DFT results

We ran r²SCAN+rVV10 on monoclinic K3NdPm2Te6 in C2/m, no. 12 and found that its me*[010] is 0.41 mₑ, its electron effective mass along the a axis is 0.41 mₑ and its electron effective mass perpendicular to the ab plane is 0.71 mₑ. We ran r2SCAN meta-GGA on Sr2Pt3O9 in I23 (remark: metallic, and in good metals electrons carry most of the heat) and found that its bulk/shear modulus ratio is 1.66, its longitudinal wave velocity is 4.14 km s⁻¹, its S-wave velocity VS is 2.39 km s⁻¹, its average sound velocity is 2.66 km s⁻¹, its Debye temperature is 326 K and its minimum lattice thermal conductivity κ_min is 0.84 W/mK. When Li4MgSeO6 in C2 is calculated with r2SCAN meta-GGA, the electron effective mass m* is 0.79 mₑ. We ran r2SCAN meta-GGA on hexagonal Zr2NiAs2 in P6_3/mmc, no. 194 and found that its Drude plasma frequency in the a direction is 2.3 eV and its plasma frequency ωp along c is 2.3 eV. We ran r2SCAN meta-GGA on tetragonal BaScGe in P4/nmm, no. 129 and found that its magnetic Curie temperature is 258 K, its TMF is 417 K, its Weiss temperature θW is 417 K and its magnon energy bandwidth is 454 meV. We ran r²SCAN+rVV10 on monoclinic CsPb3Br7 in C2/m, no. 12 and found that its average partial charge on cesium by Bader partitioning is 0.85 e, its average partial charge on lead by Bader partitioning is 1.21 e and its average partial charge on bromine by Bader partitioning is -0.64 e. When positive charge carriers (holes) in monoclinic BaAs2O6 in C2/c, no. 15 is calculated with r²SCAN+SOC, the peak thermoelectric power factor per relaxation time at 300 K is 9.8 ×10¹⁰ W/(m K² s), the peak thermoelectric power factor per relaxation time at 600 K is 17 ×10¹⁰ W/(m K² s) and the peak thermoelectric power factor per relaxation time at 900 K is 20 ×10¹⁰ W/(m K² s). When Sc4As3Se in Cmmm is calculated with r2SCAN meta-GGA, the scandium 3d occupation number per atom is 1.8, the scandium 3d band centre (filled states only, Fermi level at zero) is -3.18 eV, the arsenic 4s occupation number per atom is 1.6, the arsenic 4s band centre (filled states only, Fermi level at zero) is -11.35 eV, the arsenic 4p occupation number per atom is 4.1 and the arsenic 4p band centre (filled states only, Fermi level at zero) is -3.23 eV. When cobalt-site iron (FeCo) in monoclinic Sr2CoTeO6 in P2_1/c, no. 14 (sublattice concentration 1/4) is calculated with r2SCAN meta-GGA, the net spin magnetization integrated over the cell is 13 Bohr magnetons and the largest on-site spin moment is 3.566 Bohr magnetons. When monoclinic CsTmP4O12·6H2O in C2/c, no. 15 is calculated with r2SCAN meta-GGA, the incompressibility is 31 GPa. We ran r²SCAN+rVV10 with HSE06 band edges on a film of TiN(100) on RuSb2(101) (remark: this method failed a lab check: a barrier's change between two metals on one substrate) and found that its n-type Schottky barrier height is 0.367 eV and its p-type Schottky barrier height is 0.155 eV. We ran r2SCAN meta-GGA on tetragonal MgAlGaSnAs4 in I-4, no. 82 and found that its min. optical phonon freq. at Γ (imag. as negative) is 76.81 1/cm. We ran r²SCAN+rVV10 on amorphous Nb0.73Bi0.27O2.23 (remark: a learned potential made the glass) and found that its mean Z*_Bi is 4.63 e, its mean Z*_Nb is 6.02 e and its mean Z*_O is -2.54 e. When rhombohedral Sr6CaHf(BO3)6 in R-3, no. 148 is calculated with HSE06 hybrid DFT, the theoretical electronic band gap is 6.46 eV. When cesium-site barium (BaCs) in monoclinic CsOH·3H2O in P2_1/c, no. 14 (at the chemical potential limit most favorable to the defect) is calculated with r²SCAN+rVV10 with HSE06 band edges, the energy of formation for net charge +1 with the electron chemical potential at the VBM is -2.39 eV, the energy of formation for net charge 0 with the electron chemical potential at the VBM is 3.65 eV and the energy of formation for net charge -1 with the electron chemical potential at the VBM is 10.16 eV. When positive charge carriers (holes) in tetragonal Pb3SnTe4 in P4/mmm, no. 123 is calculated with HSE06+SOC, the 300 K Seebeck coefficient when doped to 1e+18 carriers per cubic centimeter is 56 uV/K, the 300 K Seebeck coefficient when doped to 1e+19 carriers per cubic centimeter is 109 uV/K, the 300 K Seebeck coefficient when doped to 1e+20 carriers per cubic centimeter is 82 uV/K and the 300 K Seebeck coefficient when doped to 1e+21 carriers per cubic centimeter is 38 uV/K. We ran rev-vdW-DF2 on the (001) surface of Nb6Mo5Ru in Immm (13.5 Å film) and found that its vacuum work function is 4.87 eV. When tetragonal TaVGe in P4/nmm, no. 129 is calculated with PBEsol+DMFT, the highest long-lived on-site d-electron moment in the paramagnetic (PM) phase is 0.131 Bohr magnetons, the largest equal-time local magnetic moment of any d shell is 1.805 Bohr magnetons and the effective mass enhancement is 1.125. When tetragonal La2Cd2SbPO2 in P4mm, no. 99 is calculated with r2SCAN meta-GGA, the lanthanum 5d occupation number per atom is 1.3, the barycentre of the filled part of the La 5d band referenced to the valence band edge Ev is -4.16 eV, the lanthanum 4f occupation number per atom is 0.2, the barycentre of the filled part of the La 4f band referenced to the valence band edge Ev is -3.26 eV, the cadmium 4d occupation number per atom is 10 and the barycentre of the filled part of the Cd 4d band referenced to the valence band edge Ev is -9.38 eV. When ZrPt2Si2 in I4/mmm is calculated with DFT (PBEsol), the mean atomic volume is 15.8 Å³/atom. When the (110) surface of Sr(NO3)2 in Pa-3 (ending in half a plane of O over NO2) is calculated with r2SCAN meta-GGA, the occupied surface-state energy referenced to the valence band top is 0.64 eV, the energy of the lowest unoccupied surface state below the CBM is 0.22 eV and the tensile surface stress τ averaged over in-plane directions is 0.2 N/m. We ran r2SCAN meta-GGA on orthorhombic LaY3V4O16 in C222, no. 21 and found that its centroid of the La-projected phonon DOS is 149 1/cm, its centroid of the Y-projected phonon DOS is 175 1/cm, its centroid of the V-projected phonon DOS is 429 1/cm and its centroid of the O-projected phonon DOS is 426 1/cm. We ran SevenNet-l3i5 (machine-learned potential) on orthorhombic AsSbSTe2 in Imm2, no. 44 and found that its min. optical phonon freq. at Γ (imag. as negative) is -137.2 1/cm. We ran Meep, on r²SCAN on tetragonal Co4Mn19S14 in P-4m2, no. 115 (gap: HSE06) and found that its reticle-induced offset in best focus between two pitches is 7.0 nm and its image contrast of the mask's dense lines is 99.8 %. We ran r²SCAN+rVV10 on cubic KEuHgSb in F-43m, no. 216 and found that its minimum europium–mercury bond distance d_min is 3.43 angstrom, its minimum potassium–mercury bond distance d_min is 3.43 angstrom and its minimum potassium–antimony bond distance d_min is 3.43 angstrom. When rhombohedral Mg3Zn4Se7 in R3, no. 146 is calculated with GAM, the formation energy from the elements is -0.66 eV atom⁻¹. When NaAg2InCl6 in R3 (-1.5% biaxial strain in the (0001) plane) is calculated with WC, the strain energy Es is 1.602 meV/atom and the mean in-plane stress σ∥ (positive = tensile) is -0.700 GPa. We ran r2SCAN meta-GGA on FeCo2 in P2/m and found that its volume magnetization μ0M is 2.29 T and its spin polarization at the Fermi level is -63 %. When amorphous Hf0.6Sr0.33Ti0.07O1.67 is calculated with r²SCAN+rVV10 (remark: a learned potential made the glass; this method failed its lab check; its conductivities tend to be low), the harmonic (Allen-Feldman) thermal conductivity at 100 K is 0.379 W/mK, the harmonic (Allen-Feldman) thermal conductivity at 150 K is 0.501 W/mK, the harmonic (Allen-Feldman) thermal conductivity at 200 K is 0.590 W/mK, the harmonic (Allen-Feldman) thermal conductivity at 250 K is 0.652 W/mK, the harmonic (Allen-Feldman) thermal conductivity at 400 K is 0.751 W/mK and the harmonic (Allen-Feldman) thermal conductivity at 500 K is 0.782 W/mK. We ran r2SCAN meta-GGA on orthorhombic Y4PS3 in Cmmm, no. 65 and found that its single-crystal elastic constant C44 is 39.0 GPa, its single-crystal elastic constant C55 is 98.9 GPa and its single-crystal elastic constant C66 is 37.8 GPa. We ran r2SCAN meta-GGA on TiO2 in Pmmm and found that its formation energy from the elements is -3.26 eV atom⁻¹. In the lab, TiO2 (tetragonal (γ)) shows a formation enthalpy of -944 kJ/mol, or -3.26 eV/atom (298 K). When tetragonal BaRuSn3 in I4mm, no. 107 is calculated with r2SCAN meta-GGA, the G is 19.5 GPa, the Young's modulus is 53.2 GPa, the Poisson's ratio is 0.37, the volumetric mass density is 7.34 g/cc, the K is 66.1 GPa and the universal anisotropy index A^U is 1.6.